Computed values

CuInZrTe$_{2}$Se (Cmcm, no. 63) was studied in r²SCAN+rVV10, where its conventional cell volume equals 605.0 Å³ and its number of formula units Z equals 4.
RbTl$_{2}$PuBr$_{6}$ (P2$_{1}$/c, no. 14) was studied in r²SCAN+U, where its conventional cell volume equals 771.0 Å³ and its number of atoms in the cell equals 20.
Ba6SnSiO2 (P4/mmm) was studied in DFT-LDA, where its cell volume V equals 299.0 Å³ and its number of formula units Z equals 1.
Within DFT (PBEsol), HfTiN2 (P-3m1) is found to have a volume of the conventional unit cell (8 atoms) of 82.96 Å³.
PbSn$_{4}$O$_{9}$ (C2, no. 5) was studied in DFT (PBEsol), where its volume of the conventional unit cell (28 atoms) equals 435.8 Å³.
FeCoSi (P6$_{3}$/mmc, no. 194) was studied in DFT (PBEsol), where its unit cell volume (Z = 2) equals 63.82 Å³.
Within r2SCAN meta-GGA, MgOF (C2/m, no. 12) is found to have a volume of the unit cell of 118.1 Å³ and a number of atoms in the cell of 12.
Within r2SCAN meta-GGA, KMnTe$_{2}$ (I$\bar{4}$m2, no. 119) is found to have a unit cell volume of 269.3 Å³ and a number of atoms in the cell of 8.